DFT results

SnSi5C4Ge2 (space group Cm)
functional: r2SCAN
volume of the unit cell: 344.8 Å³
number of atoms in the cell: 24